Computed values

Calculations on MnVO3 (Cc) with r²SCAN+U (remark: not an altermagnet) yield a current spin polarization P (maximized over direction) of 0.00 %, a largest altermagnetic band splitting of 0.00 eV and an average altermagnetic spin splitting of 0.000 eV.